Simulation summary

compound  symmetry  case  functional  remark  result
Lu3Y5Sb8  R-3m  -  hybrid DFT (HSE06)  -  calculated band gap E_g 0.00 eV
Au4SrAs2  P42/mnm  -  DFT (r2SCAN)  -  calculated energy gap including spin-orbit interaction 0.00 eV
C12H23NO4  Cc  -  r²SCAN+rVV10  -  n-type DOS effective mass 9.0 m_0; effective density of states at the conduction band edge at 300 K 6.8e+20 cm^-3; energy separation to the next conduction band 0.11 eV; effective mass (holes) 30 m_0; hole DOS effective mass 19 m_0; N_V (300 K) 2.1e+21 cm^-3
Cu5YBa2S6  C2/m  -  HSE06+SOC  -  n_i at 900 K 1.3e+15 cm^-3
LaIr3B2  P6/mmm  -  PBEsol+SOC  -  superconducting gap Δ 0.43 meV; spread in the pairing gap Δ 85 %; superconducting London penetration depth 65 nm; ξ 140 nm; electronic specific heat coefficient γ including electron-phonon enhancement 8.8 mJ/(K² mol of formula units); density of states at the Fermi level for both spins 0.37 per eV per atom
a-SiBOxNy (Si:B = 81:19, O:N = 45:55)  -  -  r²SCAN with HSE06's shift  a learned potential made the glass  calculated optical band gap (Tauc) 4.951 eV; optical constant n at 633 nm 1.787
Sc2SbTe  Pmmn  at the lattice parameters of Sc2SbSe  OFR2  -  calculated band gap E_g 0.00 eV
NiPdPtCo  I-4m2  C_{i}⁰ defect, supercell size: 32 atoms  DFT (r2SCAN)  -  near-Fermi-level density of states (DOS, window half-width ≈ 0.4 eV) 0.945 states/eV per atom; spin polarization near the Fermi level -59.37 %; highest spin magnetic moment among all atomic sites 2.161 μ_B
Zr3Ti2  C2/c  -  DFT (r2SCAN)  -  shortest Zr–Ti bond length 2.97 Å
NiPtTe10  C2/m  -  PET-OMat-S (machine-learned potential)  -  average volume per atom 29.7 Å^3/atom
VSrCsF6  Imma  -  r²SCAN+U  -  magnetic moment per atom 0.00 μB per atom
BiTi2(101) surface  I4/mmm  outermost layer Bi, subsurface Ti  DFT (r2SCAN)  -  WF 4.24 eV
NpY3Na4Te8  R-3m  -  r²SCAN+rVV10  -  hull distance 1 meV atom⁻¹; cohesive energy 4.17 eV/atom; volumetric mass density 5.32 g/cm^3; E_form (SOC) -1.485 eV/atom
VMnTlS3  Cmcm  -  r²SCAN shifted to the HSE06 gap  -  RI (long-wavelength limit) 3.10; ion-clamped dielectric constant 9.63; real refractive index (589 nm) 2.71; static electronic birefringence 0.753; double refraction for 589 nm light 0.844; photon energy at which the direct absorption coefficient reaches 1 μm⁻¹ 1.41 eV
Pt6UY  P4/mmm  -  DFT (r2SCAN)  -  Y 4d PDOS per atom integrated over occupied states 2.1; mean energy of the filled yttrium 4d states measured from the Fermi level -3.51 eV; U 6d PDOS per atom integrated over occupied states 3.0; mean energy of the filled uranium 6d states measured from the Fermi level -4.12 eV; U 5f PDOS per atom integrated over occupied states 2.8; mean energy of the filled uranium 5f states measured from the Fermi level -1.50 eV
low quartz (SiO2)  -  C_{O}-S_{O} pair  hybrid DFT (HSE06)  C_O–S_O(-2) has rearranged away from the named sites  pairing energy for (C_{O}-S_{O})⁻² formed from C_{O}⁻² + S_{O}⁰ (positive if bound) 1.49 eV
fcc Fe  Fm-3m  Ge substituting for Fe, 1 in 27  DFT (r2SCAN)  -  near-Fermi-level density of states (DOS, window half-width ≈ 0.4 eV) 0.818 states/eV per atom; spin polarization near the Fermi level -68.14 %; highest spin magnetic moment among all atomic sites 2.904 μ_B
CoNiGeO4  P4122  -  r²SCAN+U  -  n-type DOS effective mass 0.37 m_0; effective density of states at the conduction band edge at 300 K 5.6e+18 cm^-3; splitting between the lowest CB and the next like-spin CB 0.75 eV; effective mass (holes) 2.9 m_0; hole DOS effective mass 2.8 m_0; N_V (300 K) 1.2e+20 cm^-3
HfTe3  P21/m  vanadium replacing hafnium, sublattice concentration 1/8  rVV10  -  near-Fermi-level density of states (DOS, window half-width ≈ 0.4 eV) 0.364 states/eV per atom; spin polarization near the Fermi level 8.36 %; highest spin magnetic moment among all atomic sites 0.821 μ_B
Ba2LaMoO6  C2/m  -  r²SCAN+U  -  C11 207 GPa; C12 74.1 GPa; C13 103 GPa; C22 200 GPa; C23 100 GPa; C33 195 GPa
C2H7N11  P-1  -  r²SCAN+rVV10  -  shortest H–N bond length 1.01 Å; nearest-neighbour spacing d(N–N) 1.13 Å; shortest C–N bond length 1.32 Å
WPb2O5  C2/m  holes in the valence band  HSE06+SOC  -  (S²σ/τ)_max at T = 300 K 8.8 ×10¹⁰ W/(m K² s); (S²σ/τ)_max at T = 600 K 14 ×10¹⁰ W/(m K² s); (S²σ/τ)_max at T = 900 K 16 ×10¹⁰ W/(m K² s)
TiZr2Te6  C2/m  -  r²SCAN+rVV10  -  formation enthalpy -0.97 eV/atom
ordered ZnGe0.5Si0.5P2  I-4  temp. 600 K  DFT (r2SCAN)  -  frequency at which the normalised accumulated lattice thermal conductivity for 100 nm crystallites reaches 50% 71 1/cm; frequency at which the normalised accumulated lattice thermal conductivity for 100 nm crystallites reaches 90% 148 1/cm